Simulation summary

DFT (r2SCAN) run on KBiHfS4 (Pmma) finished: volume of the conventional unit cell (14 atoms) = 406.0 Å³